{"formula": "trigonal Na₂MnF₄", "sg": "P-3, no. 147", "xc": "r2SCAN meta-GGA", "remark": "the magnetic order is undecided", "net moment per formula unit [μB]": 1.67}
{"formula": "monoclinic Ir₃OsSb₃Te₂S₃", "sg": "P2₁, no. 4", "xc": "r2SCAN+rVV10", "net moment per formula unit [μB]": 0.00}
{"formula": "orthorhombic Cu₂SiSeS₂", "sg": "Imm2, no. 44", "xc": "r2SCAN meta-GGA", "net moment per formula unit [μB]": 0.00}
{"formula": "CeRhAs", "sg": "Pnma", "xc": "OFR2", "net moment per formula unit [μB]": 0.00}
{"formula": "rhombohedral CeMgPO", "sg": "R-3m, no. 166", "xc": "BEEF-vdW", "remark": "another spin order may be lower", "net moment per formula unit [μB]": 1.0}
{"formula": "orthorhombic MgAl₂O₄", "sg": "Cmm2, no. 35", "xc": "HSE06 hybrid DFT", "net moment per formula unit [μB]": 0.00}
{"formula": "trigonal K₂NaTlV₂O₆F₂", "sg": "P-3m1, no. 164", "xc": "r2SCAN meta-GGA", "net moment per formula unit [μB]": 0.00}
{"formula": "trigonal CaMgMnF₆", "sg": "P-31c, no. 163", "xc": "r2SCAN+U", "net moment per formula unit [μB]": 0.00}
{"formula": "hexagonal HgIn₂Se₂", "sg": "P6₃/mmc, no. 194", "xc": "r2SCAN+rVV10", "net moment per formula unit [μB]": 0.00}
{"formula": "monoclinic Li₃Ni₄SbO₈", "sg": "C2/m, no. 12", "xc": "r2SCAN+U", "net moment per formula unit [μB]": 4.0}
{"formula": "M'-GdTaO₄", "xc": "r2SCAN meta-GGA", "net moment per formula unit [μB]": 0.00}
{"formula": "TlPd2TiO5", "sg": "Cmmm", "xc": "r2SCAN meta-GGA", "net moment per formula unit [μB]": 0.00}
{"formula": "tetragonal GdBiThO₂", "sg": "I4mm, no. 107", "xc": "r2SCAN meta-GGA", "net moment per formula unit [μB]": 0.00}
{"formula": "Ruddlesden–Popper Sr₃V₂O₇", "sg": "I4/mmm, no. 139", "xc": "DFT (PBE)", "remark": "other calculations of this phase find no net moment", "net moment per formula unit [μB]": 1.62}
{"formula": "cubic ErPdSb", "sg": "F-43m, no. 216", "xc": "r2SCAN meta-GGA", "remark": "other calculations of this phase find no net moment", "net moment per formula unit [μB]": 2.93}
{"formula": "LiNiMn2O6", "sg": "R3", "xc": "r2SCAN+U", "net moment per formula unit [μB]": 0.00}
{"formula": "rhombohedral ScMnCoNi₃", "sg": "R3m, no. 160", "xc": "r2SCAN meta-GGA", "net moment per formula unit [μB]": 6.94}
{"formula": "cubic CdPd₃P₁₆F₄₈", "sg": "F-43m, no. 216", "xc": "r2SCAN+rVV10", "remark": "the magnetic order is undecided", "net moment per formula unit [μB]": 2.00}
{"formula": "LiMgInTeO6", "sg": "R3", "xc": "r2SCAN meta-GGA", "net moment per formula unit [μB]": 0.00}
{"formula": "half-Heusler YNiBi", "sg": "F-43m, no. 216", "xc": "r2SCAN meta-GGA", "net moment per formula unit [μB]": 0.00}
{"formula": "rhombohedral Be₃MnAu₃Hg", "sg": "R3, no. 146", "xc": "r2SCAN meta-GGA", "net moment per formula unit [μB]": 0.00}
{"formula": "trigonal Cu₃Pt₂Ni", "sg": "P3m1, no. 156", "xc": "optB86b-vdW", "net moment per formula unit [μB]": 0.33}
{"formula": "CrIn3Al8Sb12", "sg": "P1", "xc": "r2SCAN+rVV10", "remark": "the magnetic order is undecided", "net moment per formula unit [μB]": 3.00}
{"formula": "monoclinic Sr₂AcRuO₆", "sg": "P2₁/c, no. 14", "xc": "r2SCAN meta-GGA", "net moment per formula unit [μB]": 0.00}